Computed values

Calculations on a H interstitial in a-O0.6667Zr0.1667Si0.1667 (mean over sites, Fermi level at the valence band's top, against H2 molecules) with DFT-HSE06 (remark: this method failed its lab check; a learned potential made the glass; the carrier often lies away from the defect) yield an E_f (q = 0) of 1.21 eV.

Calculations on F replacing O in a-O0.6667Te0.3333 (mean over sites, Fermi level at the valence band's top, against F2 molecules and O2 molecules) with DFT-HSE06 (remark: this method failed its lab check; a learned potential made the glass; the carrier often lies away from the defect) yield an E_f (q = -1) of 1.82 eV.